Formula; Symmetry; System; Functional; Remark; Result
ScAs3S6; P21/m; electrons; HSE06 + SOC; -; "Seebeck coefficient at 300 K (doping 1e+18 per cm³) -500 μV/K; Seebeck coefficient at 300 K (doping 1e+19 per cm³) -304 μV/K; Seebeck coefficient at 300 K (doping 1e+20 per cm³) -120 μV/K"
half-Heusler TaFeSb; -; mobile electrons; r2SCAN + SOC; The undoped crystal's own electrons and holes change the coefficient by 10 μV/K or more up to 10¹⁸ per cm³ at 900 K, and the second set's often at heavier doping and lower temperature too. Those values hang on the gap, and on giving electrons and holes the same relaxation time. HSE06 gives these bands a gap of 1.57 eV; "Seebeck coefficient at 300 K (doping 1e+18 per cm³) -471 μV/K; Seebeck coefficient at 300 K (doping 1e+19 per cm³) -276 μV/K; Seebeck coefficient at 300 K (doping 1e+20 per cm³) -109 μV/K; Seebeck coefficient at 300 K (doping 1e+21 per cm³) -21 μV/K"
MgSb2Te4; R-3m, no. 166; mobile holes (h⁺); HSE06 + SOC; -; "Seebeck coefficient at 300 K (doping 1e+18 per cm³) 349 μV/K; Seebeck coefficient at 300 K (doping 1e+19 per cm³) 176 μV/K; Seebeck coefficient at 300 K (doping 1e+20 per cm³) 74 μV/K; Seebeck coefficient at 300 K (doping 1e+21 per cm³) 58 μV/K"
lanthanum oxytelluride; I4/mmm, no. 139; mobile holes (h⁺); r2SCAN + SOC; -; "Seebeck coefficient at 300 K (doping 1e+18 per cm³) 484 μV/K; Seebeck coefficient at 300 K (doping 1e+19 per cm³) 294 μV/K; Seebeck coefficient at 300 K (doping 1e+20 per cm³) 160 μV/K; Seebeck coefficient at 300 K (doping 1e+21 per cm³) 89 μV/K"
CdAl4As4Se; R3m, no. 160; mobile holes (h⁺); r2SCAN + SOC; -; "Seebeck coefficient at 300 K (doping 1e+18 per cm³) 439 μV/K; Seebeck coefficient at 300 K (doping 1e+19 per cm³) 252 μV/K; Seebeck coefficient at 300 K (doping 1e+20 per cm³) 116 μV/K; Seebeck coefficient at 300 K (doping 1e+21 per cm³) 52 μV/K"
La2Sn2O7; Fd-3m; electrons; r2SCAN + SOC; -; "Seebeck coefficient at 300 K (doping 1e+18 per cm³) -362 μV/K; Seebeck coefficient at 300 K (doping 1e+19 per cm³) -176 μV/K; Seebeck coefficient at 300 K (doping 1e+20 per cm³) -51 μV/K"
MgAl2Te2Se2; C2; electrons; HSE06 + SOC; -; "Seebeck coefficient at 300 K (doping 1e+18 per cm³) -349 μV/K; Seebeck coefficient at 300 K (doping 1e+19 per cm³) -165 μV/K; Seebeck coefficient at 300 K (doping 1e+20 per cm³) -50 μV/K"
Ag2CdZn3Ga2S8; P1, no. 1; mobile electrons; r2SCAN + SOC; -; "Seebeck coefficient at 300 K (doping 1e+18 per cm³) -282 μV/K; Seebeck coefficient at 300 K (doping 1e+19 per cm³) -112 μV/K; Seebeck coefficient at 300 K (doping 1e+20 per cm³) -30 μV/K"